Within PET-MAD, harmonic, at constant volume, on a structure that the potential relaxed and DFT didn't, Ga2Sn2O5 [No. 60] is found to have a harmonic vibrational heat capacity at T = 298 K using a machine-learning force field (MLFF) of 178.2 J/(mol K).
ordered W0.5Mo0.5TeS [No. 187] was studied in r2SCAN+rVV10, where its S_vib(50 K) equals 8.1 J/(mol K), its S_vib(100 K) equals 26.7 J/(mol K), its S_vib(200 K) equals 61.2 J/(mol K), its S_vib(298 K) equals 87.0 J/(mol K), its S_vib(600 K) equals 136.5 J/(mol K) and its S_vib(1000 K) equals 174.0 J/(mol K).
LaIn6Bi [No. 65] was studied in r2SCAN, where its cohesive energy (E_coh) equals 2.80 eV per atom, its density of states at the Fermi level equals 0.51 per eV per atom, its bare electronic specific heat coefficient γ equals 9.68 mJ/(mol K²), its mass per unit volume equals 7.70 g/cm3 and its DFT+SOC formation energy equals -0.223 eV per atom.
Sc3ZrO6 [P21/m] was studied in r2SCAN, where its hull distance equals 70 meV/atom, its cohesive energy (E_coh) equals 7.16 eV per atom, its density of states at the Fermi level equals 0.06 per eV per atom, its bare electronic specific heat coefficient γ equals 1.4 mJ/(mol K²) and its mass per unit volume equals 4.83 g/cm3.
HfCo2Al5 [No. 139] was studied in PBEsol+DMFT, where its Sommerfeld coefficient γ equals 10.456 mJ/(mol K²).
Hf2NiPt [No. 11] was studied in r2SCAN, where its hull distance equals 5 meV/atom, its cohesive energy (E_coh) equals 6.62 eV per atom, its density of states at the Fermi level equals 0.52 per eV per atom, its bare electronic specific heat coefficient γ equals 4.92 mJ/(mol K²), its mass per unit volume equals 14.58 g/cm3 and its DFT+SOC formation energy equals -0.863 eV per atom.
Ba2NiFe10Sn2O22 [No. 164] was studied in r2SCAN+U, where its isochoric heat capacity CV at T = 50 K equals 92 J/(mol K), its isochoric heat capacity CV at T = 100 K equals 281 J/(mol K), its isochoric heat capacity CV at T = 200 K equals 566 J/(mol K), its isochoric heat capacity CV at T = 298 K equals 714 J/(mol K), its isochoric heat capacity CV at T = 600 K equals 858 J/(mol K) and its isochoric heat capacity CV at T = 1000 K equals 899 J/(mol K).
Within r2SCAN, Ca2La [No. 63] is found to have a hull distance of 16 meV/atom, a cohesive energy (E_coh) of 2.68 eV per atom, a density of states at the Fermi level of 0.78 per eV per atom, a bare electronic specific heat coefficient γ of 5.55 mJ/(mol K²) and a mass per unit volume of 2.94 g/cm3.
Within PBEsol+DMFT, Ir2Co5 [No. 166] (+0.75% isotropic strain within the (0001) plane) is found to have a Sommerfeld coefficient γ of 82.32 mJ/(mol K²).
TiNbFe4 [No. 164] was studied in r2SCAN, where its hull distance equals 9 meV/atom, its cohesive energy (E_coh) equals 5.08 eV per atom, its density of states at the Fermi level equals 0.76 per eV per atom, its bare electronic specific heat coefficient γ equals 10.74 mJ/(mol K²) and its mass per unit volume equals 7.45 g/cm3.
TcCl3 [C2/m] was studied in r2SCAN+rVV10, where its S_vib(50 K) equals 10.0 J/(mol K), its S_vib(100 K) equals 32.8 J/(mol K), its S_vib(200 K) equals 78.8 J/(mol K), its S_vib(298 K) equals 112.8 J/(mol K), its S_vib(600 K) equals 178.8 J/(mol K) and its S_vib(1000 K) equals 228.8 J/(mol K).
AgAu3Sn [Cmcm] was studied in r2SCAN, where its hull distance equals 60 meV/atom, its cohesive energy (E_coh) equals 3.31 eV per atom, its density of states at the Fermi level equals 0.27 per eV per atom, its bare electronic specific heat coefficient γ equals 3.20 mJ/(mol K²), its mass per unit volume equals 14.29 g/cm3 and its DFT+SOC formation energy equals -0.022 eV per atom.